Calculated properties

tetragonal ordered CaMgGe0.5Si0.5 (space group P4mm), T/K = 600 by r2SCAN meta-GGA -> frequency below which heat is carried in 100 nm grains (50%) 84 cm-1, frequency below which heat is carried in 100 nm grains (90%) 194 cm-1
orthorhombic La3Ni2O7 (space group Cmcm), T/K = 300 by r2SCAN+U -> frequency below which heat is carried in 100 nm grains (50%) 108 cm-1, frequency below which heat is carried in 100 nm grains (90%) 530 cm-1
Ca3Lu4O9 (space group R3), at 300 K by r2SCAN meta-GGA -> frequency below which heat is carried in 100 nm grains (50%) 55 cm-1, frequency below which heat is carried in 100 nm grains (90%) 140 cm-1
trigonal Cs3GdSb2O6 (space group P-3m1), T/K = 600 by r2SCAN meta-GGA -> frequency below which heat is carried in 100 nm grains (50%) 39 cm-1, frequency below which heat is carried in 100 nm grains (90%) 188 cm-1
triclinic Ca2MnN3 (space group P-1), T/K = 600 by r2SCAN meta-GGA -> frequency below which heat is carried in 100 nm grains (50%) 96 cm-1, frequency below which heat is carried in 100 nm grains (90%) 326 cm-1
orthorhombic KNb3O8 (space group Cmcm), T/K = 600 by r2SCAN meta-GGA -> frequency below which heat is carried in 100 nm grains (50%) 91 cm-1, frequency below which heat is carried in 100 nm grains (90%) 620 cm-1
monoclinic Cr2VS4 (space group Cm), T/K = 600 by r2SCAN meta-GGA -> frequency below which heat is carried in 100 nm grains (50%) 91 cm-1, frequency below which heat is carried in 100 nm grains (90%) 175 cm-1
SrCuCr2O8 (space group P-1), at 300 K by r2SCAN meta-GGA -> frequency below which heat is carried in 100 nm grains (50%) 71 cm-1, frequency below which heat is carried in 100 nm grains (90%) 365 cm-1
rhombohedral Na4HgP2 (space group R-3m), T/K = 300 by r2SCAN+rVV10 -> frequency below which heat is carried in 100 nm grains (50%) 55 cm-1, frequency below which heat is carried in 100 nm grains (90%) 166 cm-1
rhombohedral Cm6HfO12 (space group R-3), T/K = 600 by r2SCAN meta-GGA -> frequency below which heat is carried in 100 nm grains (50%) 49 cm-1, frequency below which heat is carried in 100 nm grains (90%) 122 cm-1
monoclinic Y2IrO6 (space group P2_1/c), T/K = 300 by r2SCAN meta-GGA -> frequency below which heat is carried in 100 nm grains (50%) 60 cm-1, frequency below which heat is carried in 100 nm grains (90%) 190 cm-1
hexagonal Ba3ZnTiWO9 (space group P6_3mc), T/K = 300 by r2SCAN meta-GGA -> frequency below which heat is carried in 100 nm grains (50%) 60 cm-1, frequency below which heat is carried in 100 nm grains (90%) 245 cm-1
La4O4Se2S (space group Amm2), at 300 K by r2SCAN meta-GGA -> frequency below which heat is carried in 100 nm grains (50%) 76 cm-1, frequency below which heat is carried in 100 nm grains (90%) 336 cm-1
Ba2YAg5Se6 (space group C2/m), at 300 K by r2SCAN+rVV10 -> frequency below which heat is carried in 100 nm grains (50%) 34 cm-1, frequency below which heat is carried in 100 nm grains (90%) 109 cm-1
triclinic BiCoO(AsO4) (space group P-1), T/K = 600 by r2SCAN+U -> frequency below which heat is carried in 100 nm grains (50%) 46 cm-1, frequency below which heat is carried in 100 nm grains (90%) 230 cm-1
monoclinic Ba2SiTe2Se2 (space group P2_1/m), T/K = 600 by r2SCAN+rVV10 -> frequency below which heat is carried in 100 nm grains (50%) 31 cm-1, frequency below which heat is carried in 100 nm grains (90%) 99 cm-1